ordered ZnS₀.₈Se₀.₂ [I4̄m2] by r²SCAN → volume of the unit cell (20 atoms) 403.0 Å³, volume per atom 20.15 Å³
Se₂Te [C2] by PET-MAD-S 1.6 (machine-learned potential) (remark: doubtful: it relaxed to a cell whose proportions differ from the given one's by over 8%) → cell volume V (Z = 2) 186.3 Å³
Ni [Fm-3m] by GGA-PBE → cell volume V 43.52 Å³, number of atoms in the cell 4
LuFeC [P42/mmc] by GGA-PBEsol → cell volume V (6 atoms) 83.40 Å³
As₂Mg [C2/m] by r²SCAN+rVV10 → unit cell volume 246.1 Å³, number of formula units Z 4
PbSi₂SnTi₄ [P2/m] by LDA → cell volume 143.5 Å³, number of atoms in the cell 8
Ca₂O₆SnTi [P4/mmm] by GGA-PBEsol → cell volume V 122.2 Å³, number of formula units Z 1
Bi₃O₂S₃ [I4/mmm] by r²SCAN+D4 → cell volume (32 atoms) 659.2 Å³, volume per atom 20.60 Å³
AsB₃In₂P₄ [R3m] by PET-MAD-S 1.6 (machine-learned potential) → cell volume (hexagonal axes, 30 atoms) 510.2 Å³
cadmium(II) telluride by GGA-PBE → unit cell volume 286.9 Å³, number of formula units Z 4, volume per atom 35.86 Å³
Al₄Gd₃O₁₂Sm [Pm] by r²SCAN → volume of the unit cell 207.8 Å³, number of formula units Z 1
MoO₁₂W₃ [Pmm2] by GGA-PBE → volume of the unit cell 230.0 Å³, number of formula units Z 1
CdCrPt₂ [P4/mmm] by LDA → unit cell volume (4 atoms) 58.45 Å³, volume per atom 14.61 Å³
In3GaGeTe4 [Pa-3] by r²SCAN+rVV10 → cell volume (Z = 8) 2274 Å³
PbMgSn2Te4 [Cmmm] by TM → conventional cell volume (Z = 2) 484.4 Å³
ordered GaP₀.₈As₀.₂ [R3m] by GGA-PBE → conventional cell volume (hexagonal axes, 30 atoms) 642.2 Å³